{"compound": "V₆W₅Cr", "space_group": "Immm", "method": "r²SCAN", "DOS at the Fermi level (SOC included) [per eV per atom]": 0.76, "E_coh (SOC) [eV atom⁻¹]": 5.81}